Computed values

Crystal, Symmetry, Functional, Result
tetragonal Ni5Cu2Zn, I4/mmm, r²SCAN, μ0M 0.28 T; degree of spin polarisation at the Fermi energy -48 %
RbCeTiSe4, P21/m, r2SCAN+rVV10, μ0M 0.054 T
cubic Co4MnSe8, F-43m, r²SCAN, μ0M 0.14 T; degree of spin polarisation at the Fermi energy 100 %
Fe5IrPt2, I4/mmm, r²SCAN, μ0M 1.86 T; degree of spin polarisation at the Fermi energy -70 %
rhombohedral Sc2Ni17, R-3m, r²SCAN, μ0M 0.46 T; degree of spin polarisation at the Fermi energy -70 %
tetragonal La2TaRh3As4, P-4m2, r²SCAN, μ0M 0.046 T; degree of spin polarisation at the Fermi energy 26 %
monoclinic Y4Sc3Rh2, C2/m, r²SCAN, μ0M 0.019 T; degree of spin polarisation at the Fermi energy -11 %
monoclinic Rb3PuF6, C2, r2SCAN+U, μ0M 0.27 T
tetragonal Ag4HfF10, I4/m, r²SCAN, μ0M 0.12 T; degree of spin polarisation at the Fermi energy -100 %
orthorhombic RbUMoO6, Imma, r2SCAN+U, μ0M 0.076 T
CsCuBe2F8, R-3, r²SCAN, μ0M 0.14 T
orthorhombic LiBaPu2N4, Cmcm, r²SCAN, μ0M 0.68 T; degree of spin polarisation at the Fermi energy 100 %
cubic Zr6Co16Al7, Fm-3m, r²SCAN, μ0M 0.014 T; degree of spin polarisation at the Fermi energy 6 %
monoclinic Rb2Ce3S6, C2/m, r2SCAN+rVV10, μ0M 0.067 T; degree of spin polarisation at the Fermi energy 100 %
Ni2RhGe, P4/mmm, r²SCAN, μ0M 0.23 T; degree of spin polarisation at the Fermi energy -27 %
monoclinic TiV5C4, C2/m, r²SCAN, μ0M 0.043 T; degree of spin polarisation at the Fermi energy -8 %
orthorhombic MnCu4Al, Cmmm, r²SCAN, μ0M 0.60 T; degree of spin polarisation at the Fermi energy 13 %
monoclinic Ta12O29(AsO4), C2, r²SCAN, μ0M 0.018 T; degree of spin polarisation at the Fermi energy -64 %
Ca3BiMn4O12, Pm, r2SCAN+U, μ0M 0.70 T; degree of spin polarisation at the Fermi energy 100 %
monoclinic Gd3AsS5Cl2, Cc, r²SCAN, μ0M 0.33 T
Co10GaB3, Fm-3m, r²SCAN, μ0M 1.06 T; degree of spin polarisation at the Fermi energy -68 %
monoclinic Cs2Ca2NpO6, C2/m, r2SCAN+U, μ0M 0.054 T
Th2Ni17, P63/mmc, r²SCAN, μ0M 0.36 T; degree of spin polarisation at the Fermi energy -66 %
tetragonal CrPt6Sb, P4/mmm, r²SCAN, μ0M 0.36 T; degree of spin polarisation at the Fermi energy 51 %